DFT results

| Formula | Symmetry | Case | Functional | Remark | Result | experimental value |
|---|---|---|---|---|---|---|
| Li2Mn2CrO6 | No. 4 | - | r2SCAN+U | - | E above hull 73 meV/atom; calculated density 4.13 g/cm^3 | - |
| Sc3Ni2In4H | No. 174 | - | r²SCAN | - | calculated density 6.80 g/cm^3; atomisation energy per atom 3.88 eV per atom; density of states at the Fermi energy 0.286 per eV per atom | - |
| C10H12ClNO3 | No. 4 | - | HSE | - | calculated band gap Eg 4.75 eV | - |
| SrNH | Pnma | P on N's site, in the growth that favours it most | r2SCAN with HSE06 band edges | further charges may be stable | formation energy in the +4 charge state with the Fermi level at the valence band maximum -1.46 eV; formation energy in the +3 charge state with the Fermi level at the valence band maximum -0.14 eV; formation energy in the +2 charge state with the Fermi level at the valence band maximum 0.28 eV; formation energy in the 0 charge state with the Fermi level at the valence band maximum 1.96 eV; formation energy in the -1 charge state with the Fermi level at the valence band maximum 5.10 eV; formation energy in the -2 charge state with the Fermi level at the valence band maximum 7.53 eV | - |
| Cu5SnAs | No. 123 | - | r²SCAN | - | average imaginary part of the interband relative permittivity (800–2500 nm) 28 | - |
| NH4CsF2 | No. 62 | Ho_Cs, at the chemical potentials of the host's decomposition phases | r2SCAN with HSE06 band edges | further charges may be stable | formation energy in the +2 charge state with the Fermi level at the valence band maximum -7.85 eV; formation energy in the +1 charge state with the Fermi level at the valence band maximum -2.26 eV | - |
| Ba3SnS4 | No. 25 | - | r2SCAN+rVV10 | - | CBM effective mass 0.58 m₀ | - |
| ZrTiN | No. 59 | - | r²SCAN | - | high-energy cut-off of the phonon spectrum 78 meV | - |
| KCu4AsS4 | No. 4 | Mg_Cu, site at 0.42 0.12 0.87, multiplicity 2, Wyckoff letter a | DD-RSH-CAM | further charges may be stable | charge-state transition level (+/-) referenced to the VBM 1.96 eV; charge-state transition level (+/-) under the CBM 0.83 eV | - |
| chalcopyrite CuFeS2 | - | - | r²SCAN | - | formation energy -0.55 eV per atom | formation enthalpy = -190.4 kJ/mol (tetragonal, 298 K) |
| AgZn2PuO6 | P1 | - | r2SCAN+U | - | average atomic basin volume of silver from Bader analysis 16.6 Å^3; average atomic basin volume of zinc from Bader analysis 10.1 Å^3; average atomic basin volume of plutonium from Bader analysis 14.3 Å^3; average atomic basin volume of oxygen from Bader analysis 13.5 Å^3 | - |
| VNi4Al5 | No. 123 | - | r²SCAN | - | average atomic basin volume of vanadium from Bader analysis 14.3 Å^3; average atomic basin volume of nickel from Bader analysis 17.9 Å^3; average atomic basin volume of aluminum from Bader analysis 7.4 Å^3 | - |
| monoclinic AlNbO4 | - | - | r²SCAN | - | √⟨u_a²⟩ of Al at 298 K 0.062 Å; rms displacement u_rms of Al along [010] at T = 298 K 0.064 Å; u_rms of Al along c at 298 K 0.059 Å; √⟨u_a²⟩ of Nb at 298 K 0.055 Å; rms displacement u_rms of Nb along [010] at T = 298 K 0.052 Å; u_rms of Nb along c at 298 K 0.053 Å | - |
| Co2RuZnN | No. 123 | - | r²SCAN | - | CIE L* 79; colour parameter a* 1; CIE 1976 b* coordinate 11; CIELAB chroma C* 11 | - |
| CaPdCu4 | No. 187 | - | r²SCAN | - | cell volume per atom 15.3 Å3/atom | - |
| In5NAs3Sb | No. 8 | - | r²SCAN | - | calculated density 5.849 g/cm^3; mean nearest-neighbour distance 2.480 Å; lattice constant a 22.07 Å; unit-cell parameter b 4.214 Å; lattice constant c 5.919 Å; ∠(a, c) of the conventional cell 105.4 degrees | - |
| InGaB2P4 | No. 38 | - | GGA-PBEsol | - | shear sound speed (polycrystalline) 3.977 km/s; θD^el 515.6 K | - |
| InS | No. 160 | - | r²SCAN | - | Fröhlich α (electrons) 0.948; polaron binding energy E_pol (electron) 25 meV; electron-polaron mass m_pol 0.39 m₀; Fröhlich polaron coupling constant for holes 1.75; polaron binding energy for holes 49 meV; effective LO phonon energy ħω_LO 27 meV | - |
| KZnSb | No. 194 | - | r²SCAN | - | magnetization M 0.00 μB per atom | - |
| MgZrZn | No. 129 | (001) in-plane biaxial strain of +3.6% | HSE | - | lowest zone-centre optic mode frequency (negative when imaginary) 94.41 cm⁻¹ | - |
| CaAuGe2 | No. 63 | - | r²SCAN | - | interband imaginary permittivity ε″ at 3 eV 15; interband imaginary permittivity ε″ at 5 eV 6.9 | - |
| TaMo5 | No. 123 | - | GGA-PBEsol | - | density of states N(E) averaged over approximately EF ± 0.2 eV 0.538 states/eV per atom; unscreened plasma energy averaged over polarisation directions 7.488 eV; ab-plane unscreened plasma frequency 7.601 eV; c-axis Drude plasma frequency 7.257 eV; ⟨ρλ⟩ (orientational average) 7.531 10⁻¹⁶ Ω m²; ρ0λ within the basal plane 7.481 10⁻¹⁶ Ω m² | - |
| In2Te2Se | No. 109 | - | r2SCAN+rVV10 | - | CBM effective mass 0.32 m₀ | - |
| BiO2 | C2/c | (20-1) surface | r2SCAN+rVV10 | - | E_surf 1.12 J m-2 | - |